First-principles data

1. cubic Ta₂NbMo (space group Fm3̄m): DFT (r2SCAN) theoretical electronic band gap E_g with SOC included 0.00 eV
2. Ba2GaTe4 (space group P21/m): r2SCAN+rVV10 theoretical electronic band gap E_g with SOC included 0.00 eV
3. Ba2ZnSbS5 (space group Cmc21): hybrid DFT (HSE06) theoretical electronic band gap E_g with SOC included 0.00 eV
4. orthorhombic MnTeO₄ (space group Cmmm): r2SCAN+U theoretical electronic band gap E_g with SOC included 0.00 eV